formula & symmetry & method & absorption cross section per particle volume (C_abs/V) for a small sphere immersed in water, 400 to 700 nm [μm²/μm³] & absorption cross section per particle volume (C_abs/V) for a small sphere immersed in water, 700 to 1350 nm [μm²/μm³] \\
\hline
monoclinic MgPd3As & C2/m, no. 12 & r2SCAN & 19 & 4.6 \\
hexagonal SrMg3Au2 & P6/mmm, no. 191 & r2SCAN & 24 & 2.6 \\
trigonal Sc3Au4Zn2Ga2 & P-3m1, no. 164 & r2SCAN & 16 & 5.4 \\
hexagonal MoNiAs2 & P6_3/mmc, no. 194 & r2SCAN & 12 & 4.8 \\
eta-Cu2In & P63/mmc & r2SCAN & 11 & 4.9 \\
Th6Mn23-type Yb6Fe23 & Fm-3m & r2SCAN & 15 & 5.5 \\
triclinic C20H20F6O4PS12 & P-1, no. 2 & r²SCAN+rVV10 & 2.7 & 1.6 \\
CaPd5Ge2 & Immm & r2SCAN & 21 & 5.0 \\
Sr3Cu4Si2 & C2/m & r2SCAN & 25 & 5.5 \\
tetragonal Hf5AlSn2 & I4/mcm, no. 140 & r2SCAN & 16 & 6.0 \\
rhombohedral SrCu2Zn & R3m, no. 160 & r2SCAN & 33 & 4.3 \\
hexagonal LaPd3Al2 & P6/mmm, no. 191 & r2SCAN & 25 & 5.4 \\
monoclinic Sc7Ru3 & C2/m, no. 12 & r2SCAN & 12 & 4.1 \\
tetragonal TaNb14Ga & P4/mmm, no. 123 & r2SCAN & 14 & 3.2 \\
rhombohedral Ti2Ni2Zn3 & R-3m, no. 166 & r2SCAN & 15 & 4.1 \\
tetragonal Ba2C & P4/mmm, no. 123 & r2SCAN & 43 & 14 \\